DFT results

MACE-MPA-0 (a learned potential that was trained on PBE), at its own relaxed structure and not DFT's run on indium(III) bromide (C2/m, #12) finished: unit cell volume (Z = 4) = 605.1 Å³
DFT-HSE06 run on NbY3O7 (C222_1, #20) finished: cell volume V (44 atoms) = 582.6 Å³
MACE-MPA-0 (machine-learned potential) run on Pt3Ni3GeSi2 (I-4m2) finished: unit cell volume = 263.5 Å³, number of formula units Z = 2
DFT-r2SCAN run on Fe4Ta4Si7 (I4/mmm, #139) finished: unit cell volume = 784.2 Å³, number of formula units Z = 4, volume per atom = 13.07 Å³
vdW-DF-cx run on HfZr2Ti2N5 (R-3m) finished: unit-cell volume (hexagonal axes) = 326.6 Å³, number of atoms in the cell = 30
AM05 run on Pt3CoSi8 (Pm-3m, #221) finished: unit cell volume = 178.4 Å³, number of atoms in the cell = 12, volume per atom = 14.87 Å³
HSE06+D3 run on ordered Ga0.875Al0.125Se0.625S0.375 (P3m1, #156) finished: unit cell volume = 383.6 Å³, number of atoms in the cell = 16
rVV10 run on cadmium iodide (C2/m, #12) (remark: doubtful: it relaxed to a cell whose proportions differ from the given one's by over 8%) finished: volume of the unit cell (12 atoms) = 438.8 Å³, volume per atom = 36.56 Å³